Computed values

According to DFT-r2SCAN, Tl2Cr2AsS6 (C2/m) has an effective mass of holes at 3° to the ab-plane normal of 0.92 m_e, a mh* along b of 1.1 m_e and an effective hole mass along a direction 3° from the a axis of 1.4 m_e.
According to DFT-r2SCAN, AcZn2VN4 (I-42m) has a hole eff. mass (ab plane) of 0.61 m_e and a hole effective mass along c of 1.4 m_e.